Q: What does Meep, on r²SCAN with the gap of HSE06 give for trigonal ordered Mg$_{0.2}$Zn$_{0.8}$Te (#156)?
A: The efficiency of one zone of a flat lens at a wavelength of 633 nm is 77.3 %.